Calculated properties

1. tetragonal niobium phosphide (001)/cubic yttrium nitride (100) interface: r2SCAN+rVV10 shortest distance across 2.12 Å
2. tetragonal Cd3BeS4 (I-42m, no. 121): r2SCAN electron Frohlich coupling 0.642, electron polaron binding 25 meV, electron polaron mass 0.23 m_e, hole Frohlich coupling 1.19, hole polaron binding 47 meV, hole polaron mass 0.90 m_e